Within DFT-LDA, tetragonal Pt₈In₂Se (space group P4/mmm, No. 123) is found to have a unit cell volume (Z = 1) of 175.2 Å³ and a volume per atom of 15.92 Å³.

tetragonal Ba₂Al (space group I4/mmm, No. 139) was studied in DFT-LDA (remark: doubtful: it relaxed to a cell whose proportions differ from the given one's by over 8%), where its unit cell volume equals 227.5 Å³ and its number of atoms in the cell equals 6.

Within CHGNet 0.3.0 (machine-learned potential), monoclinic Mg₂CdS₃ (space group Cc, No. 9) is found to have a unit cell volume (Z = 4) of 580.0 Å³.

tetragonal K₅AuO₂Te (space group P4/mmm, No. 123) was studied in DFT (PBEsol), where its unit cell volume (9 atoms) equals 262.0 Å³ and its volume per atom equals 29.11 Å³.

tetragonal Mg₅La₂Y (space group I4/mmm, No. 139) was studied in DFT (PBEsol), where its unit cell volume (Z = 2) equals 430.7 Å³.

Ca4N2HBr (space group R-3m) was studied in DFT (r2SCAN), where its unit cell volume (hexagonal axes, 24 atoms) equals 435.4 Å³.

orthorhombic BAl₃Sb₂As₂ (space group Cmm2, No. 35) was studied in DFT (PBEsol), where its unit cell volume (16 atoms) equals 371.2 Å³.

orthorhombic TiAu₃ (space group Fmmm, No. 69) was studied in SevenNet-l3i5 (machine-learned potential), where its unit cell volume equals 279.2 Å³, its number of atoms in the cell equals 16 and its volume per atom equals 17.45 Å³.